We ran r2SCAN+rVV10 on Ca₄As₂Se in Fd3̄m, cubic and found that its constant-volume heat capacity at 50 K is 54.6 J/(mol K), its constant-volume heat capacity at 100 K is 116.2 J/(mol K), its constant-volume heat capacity at 200 K is 155.4 J/(mol K), its constant-volume heat capacity at 298 K is 165.9 J/(mol K), its constant-volume heat capacity at 600 K is 172.2 J/(mol K) and its constant-volume heat capacity at 1000 K is 173.6 J/(mol K).
When Y8SeS3 in R-3m is calculated with r2SCAN+rVV10, the distance to the convex hull is 51 meV atom⁻¹, the E_coh per atom is 5.34 eV/atom, the total density of states (TDOS) at EF is 0.56 per eV per atom, the γ_band is 15.8 mJ/(mol K²) and the mass per unit volume is 4.67 g/cc.
We ran PBEsol+DMFT on the BaRh₂B₂(101) surface in I4/mmm, tetragonal (3.7 Å thin film) and found that its Sommerfeld parameter γ is 8.885 mJ/(mol K²).
We ran r2SCAN+rVV10, harmonic on ZnBeTe₂ in I4̄2d, tetragonal and found that its band-edge frequency ratio f_upper/f_lower of the first phononic bandgap calculated with r2SCAN (1 if no gap exists) is 1.14, its E_ZPE (r2SCAN) is 37.7 meV atom⁻¹ and its r²SCAN-calculated S_vib at 298 K is 133.2 J/(mol K).
When ScAgZn11 in C2/m is calculated with r²SCAN, the distance to the convex hull is 27 meV atom⁻¹, the E_coh per atom is 1.92 eV/atom, the total density of states (TDOS) at EF is 0.25 per eV per atom, the γ_band is 7.7 mJ/(mol K²) and the mass per unit volume is 7.39 g/cc.
When W10GeSi5 in I422 is calculated with r²SCAN, the distance to the convex hull is 68 meV atom⁻¹, the E_coh per atom is 6.76 eV/atom, the total density of states (TDOS) at EF is 0.46 per eV per atom, the γ_band is 17.3 mJ/(mol K²), the mass per unit volume is 14.75 g/cc and the heat of formation with spin-orbit effects included is -0.056 eV/atom.
When Ti₅Mn₄Sn in P4/mmm, tetragonal is calculated with r²SCAN, the E_coh per atom is 4.09 eV/atom, the total density of states (TDOS) at EF is 0.93 per eV per atom, the γ_band is 22.0 mJ/(mol K²), the mass per unit volume is 6.10 g/cc and the heat of formation with spin-orbit effects included is -0.134 eV/atom.
We ran PET-OMAD, anharmonic (SCPH), at 300 K, on a structure that the potential relaxed and DFT didn't on Nb4MoGaAl2 in I4/mcm (temperature: 300) and found that its volume at 300 K from SCPH with a machine-learned potential is 16.47 Å3/atom and its S_vib (300 K, SCPH, MLIP) is 233.6 J/(mol K).
When ScRhPtSn in I-4m2 is calculated with PBEsol+DMFT, the Sommerfeld parameter γ is 3.076 mJ/(mol K²).
When BiGaO₃ in Pcca, orthorhombic is calculated with a learned potential, harmonic, at constant volume, without any electrons' part, on a structure that the potential relaxed and DFT didn't, the lattice specific heat Cv at 298 K (harmonic phonons, ML potential) is 98.5 J/(mol K).
We ran r²SCAN on ZrAu₃ in Pmmn, orthorhombic and found that its distance to the convex hull is 0.0 meV atom⁻¹, its E_coh per atom is 4.54 eV/atom, its total density of states (TDOS) at EF is 0.49 per eV per atom, its γ_band is 4.68 mJ/(mol K²), its mass per unit volume is 15.51 g/cc and its heat of formation with spin-orbit effects included is -0.575 eV/atom.
When Al₂Ge₂O₇ in C2/c, monoclinic is calculated with r2SCAN, quasi-harmonic to first order, at constant pressure, with the electrons' part, if any, the CP (r²SCAN, T = 300 K) is 185 J/(mol K).
When NbV₅Mn₆ in Cmmm, orthorhombic is calculated with r²SCAN, the distance to the convex hull is 35 meV atom⁻¹, the E_coh per atom is 4.25 eV/atom, the total density of states (TDOS) at EF is 0.61 per eV per atom, the γ_band is 17.2 mJ/(mol K²) and the mass per unit volume is 6.88 g/cc.
When Ni₃Te₄ in R3̄m, rhombohedral (external pressure of 10 GPa) is calculated with PBEsol+DMFT, the Sommerfeld parameter γ is 13.328 mJ/(mol K²).
When Sc5InN6 in Pmmm is calculated with PET-OMAD-S (machine-learned potential), the frequency of the lowest Γ-point optical mode (negative values denote imaginary frequencies) is 116.1 cm^-1, the mean linear expansion coefficient α at 300 K is 8.316 ×10⁻⁶ K⁻¹, the Grüneisen parameter at 300 K is 1.732, the Cp(300 K) is 235.3 J/(mol K) and the S_298.15 is 207.1 J/(mol K).
When Y(SeO₃)₂ in P2₁/c, monoclinic is calculated with r²SCAN, the constant-volume heat capacity at 50 K is 36.0 J/(mol K), the constant-volume heat capacity at 100 K is 84.6 J/(mol K), the constant-volume heat capacity at 200 K is 141.3 J/(mol K), the constant-volume heat capacity at 298 K is 171.9 J/(mol K), the constant-volume heat capacity at 600 K is 207.0 J/(mol K) and the constant-volume heat capacity at 1000 K is 217.8 J/(mol K).
When Co₂CrGe in P4/mmm, tetragonal is calculated with r²SCAN, the distance to the convex hull is 86 meV atom⁻¹, the E_coh per atom is 4.22 eV/atom, the total density of states (TDOS) at EF is 0.31 per eV per atom, the γ_band is 2.92 mJ/(mol K²) and the mass per unit volume is 8.71 g/cc.
When Fe7Zn in I4/mmm is calculated with r²SCAN, the distance to the convex hull is 18 meV atom⁻¹, the E_coh per atom is 4.25 eV/atom, the total density of states (TDOS) at EF is 0.64 per eV per atom, the γ_band is 12.00 mJ/(mol K²) and the mass per unit volume is 7.97 g/cc.
When NbCo₆Al₅ in Cmmm, orthorhombic is calculated with r²SCAN, the distance to the convex hull is 39 meV atom⁻¹, the E_coh per atom is 4.87 eV/atom, the total density of states (TDOS) at EF is 0.34 per eV per atom, the γ_band is 9.6 mJ/(mol K²) and the mass per unit volume is 6.69 g/cc.
When Rh₅Ag₃ in Pmm2, orthorhombic (in the Co₅Ag₃ lattice) is calculated with PBEsol+DMFT, the Sommerfeld parameter γ is 28.624 mJ/(mol K²).
When Co₂Pd₂Pt in Immm, orthorhombic is calculated with r²SCAN, the distance to the convex hull is 38 meV atom⁻¹, the E_coh per atom is 4.71 eV/atom, the total density of states (TDOS) at EF is 0.67 per eV per atom, the γ_band is 7.90 mJ/(mol K²), the mass per unit volume is 12.78 g/cc and the heat of formation with spin-orbit effects included is -0.038 eV/atom.
We ran r2SCAN+rVV10 on Cs2HgO2 in I4/mmm and found that its constant-volume heat capacity at 50 K is 63.0 J/(mol K), its constant-volume heat capacity at 100 K is 88.5 J/(mol K), its constant-volume heat capacity at 200 K is 105.5 J/(mol K), its constant-volume heat capacity at 298 K is 113.5 J/(mol K), its constant-volume heat capacity at 600 K is 121.0 J/(mol K) and its constant-volume heat capacity at 1000 K is 123.5 J/(mol K).
We ran PBEsol+DMFT on the (11-20) surface of CrNbCN in R3m (6.1 Å film) and found that its Sommerfeld parameter γ is 14.032 mJ/(mol K²).
We ran PBEsol+DMFT on LaCoB₂ in Cc, monoclinic and found that its Sommerfeld parameter γ is 1.364 mJ/(mol K²).